Simulation summary

When LaNi5P3 [Cmcm] is calculated with PBEsol+DMFT at 600 K with a fixed double counting, the magnetic-ion PDOS normalized to the total DOS at the poorer DMFT gap edge (0 when the gap is absent or determined by a wide band) is 0.00 %.